DFT results

anti-CdI2-type dititanium oxide, +2% uniaxial strain along [1-100] / PBEsol+U / softest optical mode frequency at q = 0 (negative if unstable): 169.1 1/cm
As$_{2}$BaGeO$_{8}$ (C2/m, monoclinic) / DFT-PBEsol / softest optical mode frequency at q = 0 (negative if unstable): 53.06 1/cm / relative permittivity ε$_{r}$ (electronic contribution, averaged over directions): 3.397 / polarization-averaged long-wavelength refractive index: 1.843
Cd$_{5}$SSe$_{5}$Zn (R3, rhombohedral), +1% biaxial strain in the (0001) plane, other dimensions held / DFT-HSE06 / softest optical mode frequency at q = 0 (negative if unstable): 41.18 1/cm
LaN$_{2}$W (P4/mmm, tetragonal) / DFT-PBEsol / softest optical mode frequency at q = 0 (negative if unstable): 142.5 1/cm
Zr3Bi2Sn (Cmcm) / DFT-HSE06 / softest optical mode frequency at q = 0 (negative if unstable): 30.71 1/cm
V2Ru3 (I4/mmm) / DFT-PBEsol / softest optical mode frequency at q = 0 (negative if unstable): 91.76 1/cm
C$_{10}$H$_{4}$Cl$_{5}$NO$_{2}$S (P-1, triclinic) / r2SCAN+D3(BJ) / softest optical mode frequency at q = 0 (negative if unstable): 30.63 1/cm
mercuric oxide (P3$_{2}$21, trigonal), +0.8% uniaxial strain along [0001] / rVV10 / softest optical mode frequency at q = 0 (negative if unstable): 36.68 1/cm
CuLaSeTe (R-3m, rhombohedral) / MACE-MPA-0 (machine-learned potential) / softest optical mode frequency at q = 0 (negative if unstable): 38.17 1/cm
CdMgS$_{3}$Zn (Cm, monoclinic) / DFT-PBEsol / softest optical mode frequency at q = 0 (negative if unstable): 64.26 1/cm / relative permittivity ε$_{r}$ (electronic contribution, averaged over directions): 5.404 / polarization-averaged long-wavelength refractive index: 2.325
TiMn2Ga (Fm-3m), +2.4% biaxial strain in the (001) plane / MACE-MPA-0 (machine-learned potential) / softest optical mode frequency at q = 0 (negative if unstable): 183.5 1/cm
As$_{2}$Cu$_{4}$Sr (R-3m, rhombohedral) / PET-OMat-S (machine-learned potential) / softest optical mode frequency at q = 0 (negative if unstable): 63.89 1/cm